With DFT-PBEsol, we obtain for Ge₂Si₅ (space group R3m) a unit cell volume (hexagonal axes, 42 atoms) of 870.9 Å³.

Calculations on SnAu2Cl8 (space group P-1) with r²SCAN+D3(BJ) yield a volume of the unit cell of 277.3 Å³ and a number of atoms in the cell of 11.